r²SCAN predicts that cubic PdLuLiSi in F-43m, #216 has a cell volume (16 atoms) of 253.8 Å³.

r²SCAN predicts that BiTaO4 in P21/c has a unit-cell volume of 327.1 Å³, a number of atoms in the cell of 24 and a volume per atom of 13.63 Å³.

r²SCAN gives monoclinic NaRb3I8 in Cm, #8 a conventional cell volume of 1180 Å³ and a number of atoms in the cell of 24.

r²SCAN gives CrIr7 in Fm-3m (remark: doubtful) a unit cell volume of 449.8 Å³, a number of formula units Z of 4 and a volume per atom of 14.05 Å³.

r2SCAN+rVV10 predicts that tetragonal SnHfYN3 in P4/nmm, #129 has a unit cell volume of 174.0 Å³ and a number of atoms in the cell of 12.

r²SCAN gives orthorhombic NbZr3CN2 in Imm2, #44 a unit-cell volume of 191.5 Å³ and a number of formula units Z of 2.

r²SCAN predicts that tetragonal Sn2CdBeP4 in I-4, #82 has a cell volume of 360.8 Å³ and a number of atoms in the cell of 16.

r²SCAN predicts that orthorhombic Zn3AuSr4 in Pmm2, #25 has a unit cell volume (8 atoms) of 246.6 Å³.

SevenNet-l3i5 (machine-learned potential) gives tetragonal AuCs2PBr6 in P4/mmm, #123 a unit cell volume (Z = 1) of 328.9 Å³.

SevenNet-l3i5 (machine-learned potential) gives L12 TiCo3 in Pm-3m a volume of the conventional unit cell (Z = 1) of 46.75 Å³.

r²SCAN predicts that trigonal ZnBaOSe in P3m1, #156 has a conventional cell volume (Z = 1) of 91.80 Å³.

r²SCAN gives monoclinic CuY2LiGe2 in P21/m, #11 a unit cell volume (Z = 2) of 231.4 Å³ and a volume per atom of 19.28 Å³.

r²SCAN gives tetragonal RuAuCaSi2 in I-4m2, #119 a volume of the conventional unit cell (Z = 2) of 173.0 Å³ and a volume per atom of 17.30 Å³.

PBE+U gives orthorhombic BiCoO3 (bismuth cobaltite) in Pnma, #62 a cell volume (Z = 4) of 241.4 Å³.

r²SCAN predicts that cubic RhCo4Nb in F-43m, #216 has a unit-cell volume of 297.4 Å³, a number of atoms in the cell of 24 and a volume per atom of 12.39 Å³.

r²SCAN gives tetragonal Cu2W5V3 in P4mm, #99 a unit cell volume (10 atoms) of 143.3 Å³.

r²SCAN gives orthorhombic CaMgSi (calcium magnesium silicide) in Pnma, #62 a cell volume V of 272.4 Å³ and a number of atoms in the cell of 12.

HSE predicts that Cd2Zn2Se3Te in R3m has a unit cell volume (hexagonal axes) of 660.6 Å³ and a number of formula units Z of 3.

vdW-DF2 gives tetragonal CoIrCaSi2 in I-4m2, #119 a conventional cell volume (10 atoms) of 171.7 Å³.

GGA-PBEsol gives monoclinic K5RbF6 in C2/m, #12 a volume of the conventional unit cell (Z = 2) of 462.0 Å³.

r²SCAN gives monoclinic Ag3KTe2 in C2/m, #12 a unit cell volume of 671.8 Å³, a number of atoms in the cell of 24 and a volume per atom of 27.99 Å³.

GGA-PBEsol predicts that monoclinic Sn2ZnNa6 in C2/m, #12 has a unit-cell volume of 495.4 Å³ and a number of atoms in the cell of 18.

r²SCAN predicts that YCu2Si2 in I4/mmm has a volume of the conventional unit cell of 155.8 Å³ and a number of atoms in the cell of 10.

r²SCAN predicts that hexagonal AlNb4C2 in P63/mmc, #194 has a unit cell volume of 202.2 Å³ and a number of atoms in the cell of 14.